r2SCAN + spin-orbit coupling predicts that holes in MgSb2Te4 (R-3m, #166) (remark: The undoped crystal's own electrons and holes change the coefficient by 10 μV/K or more up to 10¹⁸ per cm³ at 600 K and up to 10¹⁹ at 900 K, and the second set's often at heavier doping and lower temperature too. Those values, of which some even have their sign reversed, hang on the gap, and on giving electrons and holes the same relaxation time. r2SCAN usually makes a gap too narrow. HSE06 gives these bands a gap of 0.48 eV) has a thermopower at 300 K for a doping level of 1e+18 cm⁻³ of 338 uV/K, a thermopower at 300 K for a doping level of 1e+19 cm⁻³ of 168 uV/K, a thermopower at 300 K for a doping level of 1e+20 cm⁻³ of 70 uV/K and a thermopower at 300 K for a doping level of 1e+21 cm⁻³ of 67 uV/K.